AuS2Cl (space group C2221), -0.5% uniaxial strain along [100] | r²SCAN | harmonic mean of the directional hole effective masses 1.504 mₑ